formula	space group	case	theory	remark	result
SrMg$_3$Ga	P2$_1$/m, monoclinic	-	DFT-r2SCAN	-	minimum magnesium–gallium bond distance d$_{min}$ 2.79 angstrom; minimum strontium–gallium bond distance d$_{min}$ 3.29 angstrom
Cs$_2$KYAs$_2$	Ibam, orthorhombic	-	r2SCAN+rVV10	-	bulk modulus under hydrostatic loading 18.9 GPa
K$_2$Fe(TeO$_4$)$_2$·2H$_2$O	P-1, triclinic	-	r2SCAN+U	-	absolute local spin moment on Fe including SOC 3.49 Bohr magnetons
α-quartz SiO$_2$	-	aluminum–sodium defect pair (Al$_{\mathrm{Si}}$–Na$_{\mathrm{i}}$)	PBE0	the host may rearrange around Al_Si–Na_i(-2); some electrons of Al_Si–Na_i(-2) may be the host's own	(0/2−) transition level above the valence band 7.92 eV
In2Ga3P4As	Cm	-	MACE-MPA-0 (machine-learned potential)	-	wavenumber of the lowest-lying optical phonon at the Brillouin zone centre (negative if imaginary) 61.66 cm-1
La$_5$CoSn	P4/mmm, tetragonal	neutral vacant tin site, supercell of 28 atoms	PBEsol+DMFT	-	maximum PM-phase persistent d-shell moment 0.204 Bohr magnetons; largest instantaneous d-shell magnetic moment 1.485 Bohr magnetons
ZrAu	P4/mmm, tetragonal	-	DFT-r2SCAN	-	formation energy from the elements -0.5 eV atom⁻¹
CaLaGa$_2$	Amm2, orthorhombic	-	DFT-r2SCAN	-	unscreened Drude ħω_p 2.44 eV; minimum Drude plasma frequency over polarization directions 1.90 eV; lowest plasmon energy ħω_pl 12.26 eV; solar absorptance at zero transmittance 48 %; visible light transmission (VLT) through a 10 nm film 25 %; energy width ΔE of the hyperbolic window 0.00 eV
Li(NH$_3$)I	Cmc2$_1$, orthorhombic	conduction electrons	HSE06 with spin–orbit coupling	-	S (300 K, doping 1e+18 cm⁻³) -371 μV K⁻¹; S (300 K, doping 1e+19 cm⁻³) -183 μV K⁻¹; S (300 K, doping 1e+20 cm⁻³) -55 μV K⁻¹
MnFeGe	Pnma	-	DFT-r2SCAN	-	C44 83.4 GPa; C55 63.3 GPa; C66 116 GPa
B27 TiSi	-	-	DFT-r2SCAN	-	(1/ρ)(dρ/dT) at room temperature 0.42 % per K; volume resistivity at 77 K 1.6 μΩ-cm; 8 nm wire resistivity at room temperature along the best of three axes 55 μΩ-cm; electronic mean free path λ at room temperature weighted by contribution to the current 16 nm; τ$_{Drude}$ (300 K) 39 fs; κ$_{el}$ at room temperature from the Wiedemann–Franz relation 35 W/(m K)
Fr$_2$Te$_2$Se$_3$	C2/m, monoclinic	-	r2SCAN+rVV10	-	dip position in the reflection spectrum 460 nm; dip reflectance 30 %